Calculated properties

Q: What does r2SCAN meta-GGA give for an isolated Sn impurity in Hf2N in P4_2/mnm?
A: The solution energy of Sn is 3.37 eV, the tin solution energy E_sol at saturation is 4.32 eV and the ΔV_rel(Sn) is 2.8 Å³.